crystal, symmetry, method, result
TaCo2, Fd-3m, PBEsol, cell volume (24 atoms) 292.2 Å³; volume per atom 12.17 Å³
BaC6, P63/mmc, r2SCAN, cell volume (Z = 2) 171.1 Å³; volume per atom 12.22 Å³
U2Nb, I4/mmm, HSE06, cell volume 115.9 Å³; number of atoms in the cell 6
Pu2MnH6, No. 225, r2SCAN, cell volume (Z = 4) 360.0 Å³
Cs2SnI6, Fm-3m, revPBE, cell volume (36 atoms) 2012 Å³
Hf5Fe4Ag, No. 123, r2SCAN, cell volume 163.7 Å³; number of atoms in the cell 10
NbCo2CdP3, No. 38, r²SCAN+rVV10, cell volume (28 atoms) 407.1 Å³; volume per atom 14.54 Å³
Ti4CuZn, No. 123, r2SCAN, cell volume (Z = 1) 93.84 Å³; volume per atom 15.64 Å³
HfWN2, No. 187, PBE, cell volume (4 atoms) 44.37 Å³; volume per atom 11.09 Å³
SrMg9Pd3, No. 12, r2SCAN, cell volume 538.5 Å³; number of atoms in the cell 26
Bi3TeI3F4, P3m1, r²SCAN+rVV10, cell volume (11 atoms) 307.3 Å³; volume per atom 27.94 Å³
ScIrCoGa, No. 216, HSE06, cell volume 225.5 Å³; number of formula units Z 4
CrMn2SnC, No. 123, r2SCAN, cell volume (5 atoms) 68.35 Å³; volume per atom 13.67 Å³
VSnS4, No. 13, rVV10, cell volume (Z = 2) 254.5 Å³
Sr3NiO4, No. 139, r²SCAN+U, cell volume (Z = 2) 243.2 Å³
RuAg3Cu4, No. 10, PBEsol, cell volume (Z = 1) 109.7 Å³